## BiCdSrK₂Sb (space group Pmc2₁)
r2SCAN+rVV10 results
potassium 3p occupation number per atom: 6.0
centroid of the occupied K 3p PDOS (E_VBM = 0): -15.07 eV
cadmium 4d occupation number per atom: 10
centroid of the occupied Cd 4d PDOS (E_VBM = 0): -8.73 eV
bismuth 6s occupation number per atom: 1.8
centroid of the occupied Bi 6s PDOS (E_VBM = 0): -10.15 eV

## Rb2LiGaF6 (space group R-3m)
DFT (r2SCAN) results
fluorine 2p occupation number per atom: 5.7
centroid of the occupied F 2p PDOS (E_VBM = 0): -1.07 eV